Calculated properties

crystal	space group	system	theory	remark	result	expt.
monoclinic AlNbO4	C2/m	Mg on Al's site	r2SCAN with HSE06 band edges	-	trap level Et − Ev (0/−) 1.03 eV; trap depth Ec − Et (0/−) 4.09 eV	-
Zn2V4O9	P-1	-	r2SCAN+U	-	C11 343 GPa; C12 169 GPa; C13 143 GPa; C22 305 GPa; C23 133 GPa; C33 304 GPa	-
NdNaSe₂	R3̄m, No. 166	-	r2SCAN+rVV10 and r2SCAN	-	electron polaron coupling constant α 1.75; polaronic binding energy of a conduction electron 47 meV; electron effective mass including polaronic renormalisation 0.68 mₑ; average LO phonon energy 26 meV	-
Nb₂Au₃Cu₃Se₈	R3m, No. 160	-	DFT-HSE06	-	calculated minimum vertical gap between the valence and conduction bands 1.87 eV	-
(012) Pd₂Mn surface	Pnma, No. 62	-	DFT-r2SCAN	-	surface energy γ 1.7 J/m²	-
CuRbCs₄O₂Se	P4/mmm, No. 123	-	DFT-PBEsol	-	frequency of the lowest Γ-point optical mode (negative values denote imaginary frequencies) 16.18 cm^-1	-
MnCa₂N₃	P1̄, No. 2	-	DFT-r2SCAN	-	valence-band separation Ev1 − Ev2 within the VBM spin channel 0.86 eV	-
ScSi on Si(001), with segregated Mg	-	-	r2SCAN with HSE06 band edges	this method failed its lab check	n-SBH 0.30 eV; p-SBH 0.82 eV	-
fergusonite TaYbO₄	C2/c, No. 15	-	DFT-r2SCAN	-	distance to the convex hull 0.0 meV atom⁻¹; E_coh per atom 6.92 eV atom⁻¹; ρ_calc 9.74 g cm⁻³; heat of formation with spin-orbit effects included -3.377 eV atom⁻¹	-
SnMnSe₄	C2/m, No. 12	nanosheet, 2 ML	DFT-HSE06	-	net magnetization 0.5 μB/atom	-
L12 Ni₃Mn	-	-	LDA (VWN)	-	density of states N(E) averaged over approximately EF ± 0.4 eV 1.234 states/eV per atom; near-EF spin polarization 26.63 %; max. atomic spin moment ms 2.857 μ_B	ordered moment 3.18 μB (Cu3Au type, ordered, for Mn, 298 K, neutron diffraction)
Sr2CoReO6	R-3	-	r2SCAN+U	-	DOS(EF) 0.11 per eV per atom	-